First-principles data

ScAlO₃ perovskite, wavelength: 193, thickness: 2000, diameter: 50, bias: 3, gap: HSE06, bands: semilocal, hole mobility: 49 | a device simulation on DFT inputs (remark: with an input set by hand) | μp in the photodiode: 49.0 cm²/(V s)